- Zr2CuAl3 (space group P63/mmc): DFT-r2SCAN convex hull distance ΔE_hull 0.0 meV per atom, atomisation energy per atom 4.91 eV/atom, Fermi-level density of states 0.48 per eV per atom, Sommerfeld parameter γ from the bare DOS at EF 6.78 mJ/(mol K²), ρ 5.36 g/cm³
- Ca4In3Si (space group Pmm2, #25): DFT-r2SCAN convex hull distance ΔE_hull 57 meV per atom, atomisation energy per atom 3.06 eV/atom, Fermi-level density of states 0.49 per eV per atom, Sommerfeld parameter γ from the bare DOS at EF 9.20 mJ/(mol K²), ρ 3.80 g/cm³
- Hf3Zr3NiBi2 (space group P-62m): DFT-r2SCAN convex hull distance ΔE_hull 0.0 meV per atom, atomisation energy per atom 5.46 eV/atom, Fermi-level density of states 0.63 per eV per atom, Sommerfeld parameter γ from the bare DOS at EF 13.23 mJ/(mol K²), ρ 10.91 g/cm³, formation enthalpy with spin-orbit coupling -0.404 eV/atom
- V5W4Fe (space group P4/mmm, #123): DFT-r2SCAN convex hull distance ΔE_hull 21 meV per atom, atomisation energy per atom 6.06 eV/atom, Fermi-level density of states 0.55 per eV per atom, Sommerfeld parameter γ from the bare DOS at EF 13.0 mJ/(mol K²), ρ 12.31 g/cm³, formation enthalpy with spin-orbit coupling -0.063 eV/atom
- NiRh3Pt12 (space group P4/mmm, #123): DFT-r2SCAN convex hull distance ΔE_hull 10 meV per atom, atomisation energy per atom 5.61 eV/atom, Fermi-level density of states 1.29 per eV per atom, Sommerfeld parameter γ from the bare DOS at EF 48.5 mJ/(mol K²), ρ 19.01 g/cm³, formation enthalpy with spin-orbit coupling -0.036 eV/atom
- Ni5ZnGa4 (space group P4/mmm): DFT-r2SCAN convex hull distance ΔE_hull 34 meV per atom, atomisation energy per atom 3.95 eV/atom, Fermi-level density of states 0.44 per eV per atom, Sommerfeld parameter γ from the bare DOS at EF 10.3 mJ/(mol K²), ρ 8.93 g/cm³
- Sb3Te2Se2 (space group C2/m, #12): r2SCAN+rVV10 convex hull distance ΔE_hull 80 meV per atom, atomisation energy per atom 2.81 eV/atom, Fermi-level density of states 0.39 per eV per atom, Sommerfeld parameter γ from the bare DOS at EF 6.37 mJ/(mol K²), ρ 6.05 g/cm³, formation enthalpy with spin-orbit coupling -0.122 eV/atom
- TmTi2Ga4 (space group I4/mmm, #139): DFT-r2SCAN convex hull distance ΔE_hull 1 meV per atom, Fermi-level density of states 0.50 per eV per atom, Sommerfeld parameter γ from the bare DOS at EF 8.26 mJ/(mol K²), ρ 7.42 g/cm³, total magnetic moment μ_tot excluding 4f electrons 0.00 μB per formula unit
- bct Sn (space group I4/mmm): DFT-r2SCAN convex hull distance ΔE_hull 230 meV per atom, atomisation energy per atom 3.03 eV/atom, Fermi-level density of states 0.51 per eV per atom, Sommerfeld parameter γ from the bare DOS at EF 1.21 mJ/(mol K²), ρ 7.24 g/cm³, formation enthalpy with spin-orbit coupling 0.235 eV/atom; vs experiment: formation enthalpy = -0.5 kcal/mol (II); Sn (phase not stated): Sommerfeld coefficient = 1.78 mJ/(mol K²) (extrapolated to 0 K); Sn (tetragonal, I41/amd): cohesive energy = 3.14 eV per atom; Sn (white, I41/amd): density = 7.304 g/cm³ (293.15 K)
- Nb2Ni3B2 (space group Cmmm, #65): DFT-r2SCAN convex hull distance ΔE_hull 104 meV per atom, atomisation energy per atom 6.05 eV/atom, Fermi-level density of states 0.53 per eV per atom, Sommerfeld parameter γ from the bare DOS at EF 8.82 mJ/(mol K²), ρ 8.22 g/cm³
- Ag2Ga2Bi (space group P4/mbm): DFT-r2SCAN convex hull distance ΔE_hull 187 meV per atom, atomisation energy per atom 2.57 eV/atom, Fermi-level density of states 0.36 per eV per atom, Sommerfeld parameter γ from the bare DOS at EF 4.25 mJ/(mol K²), ρ 9.10 g/cm³, formation enthalpy with spin-orbit coupling 0.182 eV/atom
- Ta2CoIr5 (space group Amm2, #38): DFT-r2SCAN convex hull distance ΔE_hull 11 meV per atom, atomisation energy per atom 7.67 eV/atom, Fermi-level density of states 0.36 per eV per atom, Sommerfeld parameter γ from the bare DOS at EF 6.80 mJ/(mol K²), ρ 19.81 g/cm³, formation enthalpy with spin-orbit coupling -0.637 eV/atom
- La4CoMn3O12 (space group P-1, #2): r2SCAN+U convex hull distance ΔE_hull 0.0 meV per atom, Fermi-level density of states 0.017 per eV per atom, Sommerfeld parameter γ from the bare DOS at EF 0.8 mJ/(mol K²), ρ 6.71 g/cm³
- Ba2Sr (space group Immm): DFT-r2SCAN convex hull distance ΔE_hull 22 meV per atom, atomisation energy per atom 1.95 eV/atom, Fermi-level density of states 0.81 per eV per atom, Sommerfeld parameter γ from the bare DOS at EF 5.70 mJ/(mol K²), ρ 3.16 g/cm³
- Mg2Rh3Ge (space group Cmmm, #65): DFT-r2SCAN convex hull distance ΔE_hull 8 meV per atom, atomisation energy per atom 4.59 eV/atom, Fermi-level density of states 0.22 per eV per atom, Sommerfeld parameter γ from the bare DOS at EF 3.06 mJ/(mol K²), ρ 8.37 g/cm³
- Ti2TaRh5 (space group Pbam, #55): DFT-r2SCAN convex hull distance ΔE_hull 17 meV per atom, atomisation energy per atom 6.31 eV/atom, Fermi-level density of states 0.33 per eV per atom, Sommerfeld parameter γ from the bare DOS at EF 6.16 mJ/(mol K²), ρ 11.11 g/cm³, formation enthalpy with spin-orbit coupling -0.745 eV/atom
- MoPt2-type CrNi2: DFT-r2SCAN convex hull distance ΔE_hull 12 meV per atom, atomisation energy per atom 4.25 eV/atom, Fermi-level density of states 0.92 per eV per atom, Sommerfeld parameter γ from the bare DOS at EF 6.48 mJ/(mol K²), ρ 8.44 g/cm³
- LaAu2Si2 (space group I4/mmm, #139): DFT-r2SCAN convex hull distance ΔE_hull 0.0 meV per atom, atomisation energy per atom 4.72 eV/atom, Fermi-level density of states 0.26 per eV per atom, Sommerfeld parameter γ from the bare DOS at EF 3.10 mJ/(mol K²), ρ 9.98 g/cm³, formation enthalpy with spin-orbit coupling -0.713 eV/atom
- Mn2VAl (space group P4/mmm): DFT-r2SCAN convex hull distance ΔE_hull 47 meV per atom, atomisation energy per atom 3.99 eV/atom, Fermi-level density of states 0.38 per eV per atom, Sommerfeld parameter γ from the bare DOS at EF 3.56 mJ/(mol K²), ρ 5.56 g/cm³
- MgTi4InN2 (space group P-6m2): DFT-r2SCAN convex hull distance ΔE_hull 35 meV per atom, atomisation energy per atom 5.17 eV/atom, Fermi-level density of states 0.54 per eV per atom, Sommerfeld parameter γ from the bare DOS at EF 10.16 mJ/(mol K²), ρ 5.13 g/cm³
- PbNb3S6 (space group P6_3/mcm, #193): DFT-r2SCAN convex hull distance ΔE_hull 0.0 meV per atom, atomisation energy per atom 5.22 eV/atom, Fermi-level density of states 0.30 per eV per atom, Sommerfeld parameter γ from the bare DOS at EF 7.0 mJ/(mol K²), ρ 5.12 g/cm³, formation enthalpy with spin-orbit coupling -1.208 eV/atom
- Ruddlesden-Popper Sr3Mo2O7 (space group I4/mmm, #139): DFT-r2SCAN convex hull distance ΔE_hull 0.0 meV per atom, atomisation energy per atom 5.75 eV/atom, Fermi-level density of states 0.35 per eV per atom, Sommerfeld parameter γ from the bare DOS at EF 10.0 mJ/(mol K²), ρ 5.79 g/cm³
- ScNi2B2C (space group I4/mmm): DFT-r2SCAN convex hull distance ΔE_hull 0.0 meV per atom, atomisation energy per atom 6.09 eV/atom, Fermi-level density of states 0.54 per eV per atom, Sommerfeld parameter γ from the bare DOS at EF 7.68 mJ/(mol K²), ρ 5.43 g/cm³
- Ca3NiPd2Pt6 (space group R-3m): DFT-r2SCAN convex hull distance ΔE_hull 20 meV per atom, atomisation energy per atom 5.19 eV/atom, Fermi-level density of states 0.52 per eV per atom, Sommerfeld parameter γ from the bare DOS at EF 14.8 mJ/(mol K²), ρ 12.11 g/cm³, formation enthalpy with spin-orbit coupling -0.740 eV/atom
- Mg3Ag7Zn2 (space group I4/mmm, #139): DFT-r2SCAN convex hull distance ΔE_hull 14 meV per atom, atomisation energy per atom 2.47 eV/atom, Fermi-level density of states 0.28 per eV per atom, Sommerfeld parameter γ from the bare DOS at EF 8.0 mJ/(mol K²), ρ 7.83 g/cm³
- Ca8SnGe2 (space group C2/m, #12): DFT-r2SCAN convex hull distance ΔE_hull 115 meV per atom, atomisation energy per atom 3.01 eV/atom, Fermi-level density of states 0.46 per eV per atom, Sommerfeld parameter γ from the bare DOS at EF 11.8 mJ/(mol K²), ρ 2.79 g/cm³, formation enthalpy with spin-orbit coupling -0.490 eV/atom
- ScMg (space group Pmmn, #59): DFT-r2SCAN convex hull distance ΔE_hull 14 meV per atom, atomisation energy per atom 2.89 eV/atom, Fermi-level density of states 0.99 per eV per atom, Sommerfeld parameter γ from the bare DOS at EF 4.68 mJ/(mol K²), ρ 2.44 g/cm³
- Rb3Rh2O6 (space group R-3, #148): DFT-r2SCAN convex hull distance ΔE_hull 0.0 meV per atom, atomisation energy per atom 3.98 eV/atom, Fermi-level density of states 0.11 per eV per atom, Sommerfeld parameter γ from the bare DOS at EF 2.9 mJ/(mol K²), ρ 4.81 g/cm³
- HfCu2 (space group P6/mmm, #191): DFT-r2SCAN convex hull distance ΔE_hull 42 meV per atom, atomisation energy per atom 4.86 eV/atom, Fermi-level density of states 0.41 per eV per atom, Sommerfeld parameter γ from the bare DOS at EF 2.91 mJ/(mol K²), ρ 11.44 g/cm³, formation enthalpy with spin-orbit coupling -0.137 eV/atom
- Mg4Rh2GaSi (space group P-6m2, #187): DFT-r2SCAN convex hull distance ΔE_hull 24 meV per atom, atomisation energy per atom 3.68 eV/atom, Fermi-level density of states 0.42 per eV per atom, Sommerfeld parameter γ from the bare DOS at EF 7.92 mJ/(mol K²), ρ 4.85 g/cm³
- Li4CuPu3S8 (space group R-3m, #166): DFT-r2SCAN convex hull distance ΔE_hull 60 meV per atom, atomisation energy per atom 4.29 eV/atom, Fermi-level density of states 0.60 per eV per atom, Sommerfeld parameter γ from the bare DOS at EF 22.6 mJ/(mol K²), ρ 5.65 g/cm³, formation enthalpy with spin-orbit coupling -1.569 eV/atom
- CaY2Co (space group P4/mmm, #123): DFT-r2SCAN convex hull distance ΔE_hull 15 meV per atom, atomisation energy per atom 3.81 eV/atom, Fermi-level density of states 0.51 per eV per atom, Sommerfeld parameter γ from the bare DOS at EF 4.76 mJ/(mol K²), ρ 4.07 g/cm³